Calculated properties

Q: What does r2SCAN give for monoclinic AgBa₈Ge₂ (C2/m)?
A: The energy above the convex hull is 51 meV atom⁻¹, the cohesive energy per atom is 2.79 eV atom⁻¹, the density of states at the Fermi energy is 0.49 per eV per atom, the bare Sommerfeld coefficient is 12.6 mJ/(mol K²) and the crystal density is 4.63 g/cm³.

Task: estimate the r2SCAN result for tetragonal Ga₂Pt₄Y (P4₂/mnm).
Answer: energy above the convex hull 58 meV atom⁻¹, cohesive energy per atom 5.55 eV atom⁻¹, density of states at the Fermi energy 0.32 per eV per atom, bare Sommerfeld coefficient 5.25 mJ/(mol K²), crystal density 13.99 g/cm³ and E_form (SOC) -0.871 eV atom⁻¹

Q: What does r2SCAN give for Hf4Zr3N8 (C2/m)?
A: The energy above the convex hull is 32 meV atom⁻¹, the cohesive energy per atom is 7.28 eV atom⁻¹, the density of states at the Fermi energy is 0.21 per eV per atom, the bare Sommerfeld coefficient is 7.2 mJ/(mol K²), the crystal density is 9.83 g/cm³ and the E_form (SOC) is -1.886 eV atom⁻¹.

Q: What does r2SCAN give for Sc4MgPd3 (P4/mmm)?
A: The energy above the convex hull is 45 meV atom⁻¹, the cohesive energy per atom is 4.43 eV atom⁻¹, the density of states at the Fermi energy is 0.65 per eV per atom, the bare Sommerfeld coefficient is 12.32 mJ/(mol K²) and the crystal density is 5.79 g/cm³.

Task: estimate the r2SCAN result for cubic Yb (Fm-3m).
Answer: energy above the convex hull 24 meV atom⁻¹, cohesive energy per atom 2.02 eV atom⁻¹, density of states at the Fermi energy 0.75 per eV per atom, bare Sommerfeld coefficient 1.78 mJ/(mol K²), crystal density 8.18 g/cm³ and E_form (SOC) 0.000 eV atom⁻¹
When it is measured, the cohesive energy is 152.1 kJ/mol (enthalpy of atomisation), the Sommerfeld coefficient is 2.9 mJ/(mol K²) and the density is 6.97 g/cm³ (fcc, 293 K, X-ray diffraction).

Task: estimate the r2SCAN result for orthorhombic Fe₃Ni₂Pd₂ (Cmmm).
Answer: energy above the convex hull 97 meV atom⁻¹, cohesive energy per atom 4.53 eV atom⁻¹, density of states at the Fermi energy 0.61 per eV per atom, bare Sommerfeld coefficient 10.08 mJ/(mol K²) and crystal density 9.25 g/cm³

Task: estimate the r2SCAN result for orthorhombic NaPd₃Si₂ (Imm2).
Answer: energy above the convex hull 0.0 meV atom⁻¹, cohesive energy per atom 4.42 eV atom⁻¹, density of states at the Fermi energy 0.20 per eV per atom, bare Sommerfeld coefficient 2.88 mJ/(mol K²) and crystal density 6.75 g/cm³
As measured, it has a density of 6.68 g/cm³ (orthorhombic, directly measured, not X-ray density).

Task: estimate the r2SCAN result for Yb2CuGe6 (C2/m).
Answer: energy above the convex hull 5 meV atom⁻¹, cohesive energy per atom 3.89 eV atom⁻¹, density of states at the Fermi energy 0.55 per eV per atom, bare Sommerfeld coefficient 11.61 mJ/(mol K²), crystal density 8.07 g/cm³ and E_form (SOC) -0.430 eV atom⁻¹

Q: What does r2SCAN give for tetragonal Co₉Si₂Y (I4₁/amd)?
A: The energy above the convex hull is 96 meV atom⁻¹, the cohesive energy per atom is 4.89 eV atom⁻¹, the density of states at the Fermi energy is 0.70 per eV per atom, the bare Sommerfeld coefficient is 19.8 mJ/(mol K²) and the crystal density is 7.65 g/cm³.

Q: What does r2SCAN give for NiSi2P3 (Imm2)?
A: The energy above the convex hull is 5 meV atom⁻¹, the cohesive energy per atom is 4.34 eV atom⁻¹, the density of states at the Fermi energy is 0.20 per eV per atom, the bare Sommerfeld coefficient is 2.88 mJ/(mol K²) and the crystal density is 3.35 g/cm³.

Task: estimate the r2SCAN+U result for monoclinic FeLi₄O₆Pt (C2).
Answer: energy above the convex hull 5 meV atom⁻¹, density of states at the Fermi energy 0.41 per eV per atom, bare Sommerfeld coefficient 11.6 mJ/(mol K²), crystal density 5.81 g/cm³ and E_form (SOC) -1.720 eV atom⁻¹

Task: estimate the r2SCAN+rVV10 result for LaAlBi2 (P6/mmm).
Answer: energy above the convex hull 42 meV atom⁻¹, cohesive energy per atom 3.89 eV atom⁻¹, density of states at the Fermi energy 0.26 per eV per atom, bare Sommerfeld coefficient 2.48 mJ/(mol K²), crystal density 8.18 g/cm³ and E_form (SOC) -0.611 eV atom⁻¹